NbZrO$_4$ (P$\bar{4}$m2, tetragonal) / PBE / unit-cell volume (Z = 1): 67.41 Å³
Zr$_2$InN (R3m, rhombohedral) / HSE06 / unit-cell volume (hexagonal axes): 207.9 Å³ / number of formula units Z: 3